When the Cr-Ag compound CrAg5 (space group Cmmm, No. 65) is calculated with DFT (r2SCAN), the volume of the unit cell is 205.9 Å³, the number of atoms in the cell is 12 and the volume per atom is 17.16 Å³.
We ran DFT (r2SCAN) on Ti5ON3 (space group R-3m, No. 166) and found that its volume of the unit cell (hexagonal axes, 108 atoms) is 1130 Å³.
We ran PET-MAD-S 1.6 (machine-learned potential) on the Au-Cu-In compound AuCuIn8 (space group C222, No. 21) and found that its volume of the unit cell is 475.3 Å³ and its number of atoms in the cell is 20.
When Ca17PbGa18Se18S27 (space group P3m1, No. 156) is calculated with vdW-DF-cx, the volume of the unit cell (81 atoms) is 1946 Å³.
We ran hybrid DFT (HSE06) on K3Ba6SbAs2O3 (space group C2/m, No. 12) and found that its volume of the unit cell is 881.6 Å³, its number of atoms in the cell is 30 and its volume per atom is 29.39 Å³.
When BaRu2P2 (barium ruthenium phosphide) (space group Fmmm, No. 69) is calculated with HSE12+SOC, the volume of the unit cell is 390.9 Å³ and the number of formula units Z is 4.
When Cu5In2Ga3S10 (copper indium gallium sulfide) (space group I-4, No. 82) is calculated with DFT (r2SCAN), the volume of the unit cell (80 atoms) is 1569 Å³.
We ran DFT (r2SCAN) on Sc2PS (space group R-3m, No. 166) and found that its volume of the unit cell (hexagonal axes, Z = 3) is 219.6 Å³.
When Na4HgP2 (sodium mercury phosphide) (space group R-3m, No. 166) is calculated with DFT (r2SCAN), the volume of the unit cell (hexagonal axes, Z = 3) is 545.2 Å³.
We ran DFT (PBEsol) on CdMnTe2 (cadmium manganese telluride) (space group R3m, No. 160) (remark: not the ground state) and found that its volume of the unit cell (hexagonal axes, 12 atoms) is 389.1 Å³.
We ran rev-vdW-DF2 on Mg2CdSnS4 (magnesium cadmium tin sulfide) (space group Pmm2, No. 25) and found that its volume of the unit cell is 198.2 Å³ and its number of formula units Z is 1.
When GeSi7 (space group Amm2, No. 38) is calculated with GFN1-xTB (tight binding), the volume of the unit cell is 356.2 Å³ and the number of formula units Z is 2.
We ran DFT (PBEsol) on AgCuS (silver copper sulfide) (space group Cmcm, No. 63) and found that its volume of the unit cell is 211.4 Å³ and its number of atoms in the cell is 12.
We ran WC on InGaS3 (indium gallium sulfide) (space group Cc, No. 9) and found that its volume of the unit cell is 469.6 Å³ and its number of atoms in the cell is 20.
When Ca(OH)2 (calcium hydroxide) (space group P-3m1, No. 164) is calculated with optB86b-vdW, the volume of the unit cell (5 atoms) is 53.30 Å³.
When AgIn5Se8 (silver indium selenide) (space group P-42m, No. 111) is calculated with DFT (r2SCAN), the volume of the unit cell is 407.5 Å³, the number of formula units Z is 1 and the volume per atom is 29.11 Å³.
When LiCa2AgBr6 (lithium calcium silver bromide) (space group R3, No. 146) is calculated with PBEsol+D3(BJ), the volume of the unit cell (hexagonal axes) is 797.5 Å³ and the number of formula units Z is 3.
When Y2SnSe5 (yttrium tin selenide) (space group C2/m, No. 12) is calculated with r2SCAN+rVV10, the volume of the unit cell is 464.3 Å³ and the number of formula units Z is 2.
We ran DFT (r2SCAN) on Sr2MgGe2O7 (space group P-421m) and found that its volume of the unit cell is 355.4 Å³ and its number of atoms in the cell is 24.
We ran PET-OMAD-S (machine-learned potential) on TaV2RuCN3 (space group P3m1, No. 156) and found that its volume of the unit cell (Z = 1) is 74.92 Å³ and its volume per atom is 9.366 Å³.
When alpha-B (space group R-3m) is calculated with DFT (PBEsol), the volume of the unit cell (hexagonal axes, 36 atoms) is 256.9 Å³ and the volume per atom is 7.136 Å³.
When the Pd-Al compound Pd2Al13 (space group P-1, No. 2) is calculated with DFT (r2SCAN), the volume of the unit cell is 232.7 Å³ and the number of atoms in the cell is 15.
When Sc2MoN (scandium molybdenum nitride) (space group P4/nmm, No. 129) is calculated with DFT (r2SCAN), the volume of the unit cell (80 atoms) is 1233 Å³.
When ZnSnSb2 (space group I-42d) is calculated with PET-OMAD-S (machine-learned potential), the volume of the unit cell (Z = 4) is 495.1 Å³ and the volume per atom is 30.94 Å³.
When CrFe5Al2 (space group I4/mmm) is calculated with PET-OMat-S (machine-learned potential), the volume of the unit cell (Z = 2) is 181.6 Å³.
We ran DFT (LDA) on NbTe4 (niobium tetratelluride) (space group P4/mcc, No. 124) and found that its volume of the unit cell (Z = 2) is 276.6 Å³.
We ran DFT (LDA) on Cs3AlF6 (cesium hexafluoroaluminate) (space group I4/mmm, No. 139) and found that its volume of the unit cell is 366.3 Å³ and its number of formula units Z is 2.
We ran DFT (r2SCAN) on LaScGeN2O2 (space group P3m1, No. 156) and found that its volume of the unit cell is 110.7 Å³, its number of atoms in the cell is 7 and its volume per atom is 15.81 Å³.
We ran DFT (PBE) on rock-salt zirconium nitride and found that its volume of the unit cell is 97.58 Å³, its number of formula units Z is 4 and its volume per atom is 12.20 Å³.
When Cu2HgBr4 (space group I-42m) is calculated with PET-OMAD-S (machine-learned potential), the volume of the unit cell is 371.5 Å³ and the number of atoms in the cell is 14.
When the Ca-Zn compound Ca3Zn (space group Cmcm, No. 63) is calculated with DFT (r2SCAN), the volume of the unit cell is 549.0 Å³ and the number of formula units Z is 4.
When InB3N2As2 (space group P-6m2) is calculated with rev-vdW-DF2, the volume of the unit cell (Z = 1) is 140.5 Å³.